Within r2SCAN with HSE06 band edges, nitrogen incorporated on the oxygen sublattice (N_O) in In₂Ca₃Si₃O₁₂ (Ia-3d) (in the growth that favours it most) is found to have a formation energy with Fermi level in mid gap of 2.91 eV. Within r2SCAN with HSE06 band edges, an oxygen self-interstitial (Oᵢ) in Ti₄Ba₂O₉F₂ (C2/m) (in the growth that favours it most) (remark: further charges may be stable) is found to have a formation energy with Fermi level in mid gap of 1.97 eV. Within r2SCAN with HSE06 band edges, an oxygen monovacancy (V_O) in Al₂GeO₄F₂ (Pnma) (site 4c at 0.03 0.25 0.28, in the growth that favours it most) (remark: further charges may be stable) is found to have a formation energy with Fermi level in mid gap of 1.66 eV. Within r2SCAN with HSE06 band edges, a hydrogen interstitial (Hᵢ) in MoHoB₄ (Pbam) (in the growth that favours it most) is found to have a formation energy with Fermi level in mid gap of 1.56 eV. Nickel incorporated on the silver sublattice (Ni_Ag) in Ag₂SrBaTe₂F₂ (P4mm) (in the growth that favours it most) was studied in r2SCAN with HSE06 band edges, where its formation energy with Fermi level in mid gap equals 0.92 eV. Within r2SCAN+rVV10 with HSE06 band edges, interstitial I in HfI4 (C2/c) (in the growth that favours it most) is found to have a formation energy with Fermi level in mid gap of 2.76 eV. Within r2SCAN+rVV10 with HSE06 band edges, S on P's site in fibrous red P (P-1) (site 2i at 0.29 0.37 0.33, in the growth that favours it most) is found to have a formation energy with Fermi level in mid gap of 0.81 eV. Within r2SCAN+rVV10 with HSE06 band edges, niobium incorporated on the tin sublattice (Nb_Sn) in SnZnSbAs (Cc) (in the growth that favours it most) is found to have a formation energy with Fermi level in mid gap of 2.34 eV.